PBEsol predicts that K₄Pt₂TeSe₃ (Cm) has a volume of 28 Å³ per atom.
vdW-DF2 predicts that HfSSe (P3m1) (at 6 GPa) has a volume of 23 Å³ per atom.